P6/mmm VB2(10-11) on P6322 CaTa4O11(10-12) / r2SCAN+rVV10 / d_min (film–substrate): 1.42 Å
BN(0001) (P6_3/mmc) with a Ni3N(0001) (P6_322) overlayer / r2SCAN+rVV10 / d_min (film–substrate): 3.06 Å / interface dipole: 1.07 eV
SrAu2O4(100) (I4_1/a) with a Zr(10-10) (P6_3/mmc) overlayer / r2SCAN+rVV10 / d_min (film–substrate): 1.97 Å / interface dipole: -0.98 eV
P-3m1 Sb2Te(0001) on Fm-3m K2SiF6(111) / r2SCAN+rVV10 / d_min (film–substrate): 3.41 Å / interface dipole: 0.28 eV
BaTiO3(11-20) (R3m) with a FePd(001) (P4/mmm) overlayer / r2SCAN+rVV10 / d_min (film–substrate): 1.89 Å / interface dipole: 0.82 eV
GaPO4(10-12) (P3_121) with a GeO2(01-11) (P3_121) overlayer, lattice match 3 / r2SCAN+rVV10 / d_min (film–substrate): 1.78 Å
C(100) (Fd-3m) with a Cu2ZnGeSe4(001) (I-42m) overlayer / r2SCAN+rVV10 / d_min (film–substrate): 2.03 Å
I4/mmm TiAl3(001) on P-1 CaGe2O5(010) / r2SCAN+rVV10 / d_min (film–substrate): 1.85 Å / interface dipole: -0.02 eV